First-principles data

Within r2SCAN meta-GGA, the (111) facet of Cu3Li (Pm-3m, #221) is found to have a surface energy of 1.21 J/m2.